First-principles data

| Compound | Space group | Case | Functional | Result |
|---|---|---|---|---|
| Rb4KHg3F12 | Im-3m, #229 | - | r2SCAN | magnetic moment 0.05 μB/atom |
| CoNiIn6 | P4/mmm, #123 | - | LDA | magnetic moment 0.06 μB/atom |
| Sr2MgAs2 | Cmc2_1, #36 | H_i defect | DD-RSH-CAM | transition level above valence band (+1/-1) 1.03 eV; transition level below conduction band (+1/-1) 1.01 eV |
| Y6As3TeSe2 | C2/m, #12 | - | r2SCAN+rVV10 | absorption of a small sphere in water (400 to 700 nm) 8.6 μm²/μm³; absorption of a small sphere in water (700 to 1350 nm) 24 μm²/μm³ |